First-principles data

r2SCAN predicts that zinc-blende BeS in F-43m (+1% biaxial strain in the (110) plane) has a calculated density of 2.322 g/cm3, an average nearest-neighbor distance of 2.115 Å, a shortest S–X distance (X in the first shell) of 2.115 Å, a longest S–X distance (X = first-shell neighbor) of 2.127 Å and a strain along the (110) plane normal of -0.437 %. In experiments on unstrained BeS (cubic, F-43m), the density is 2.36 g/cm³ (298 K).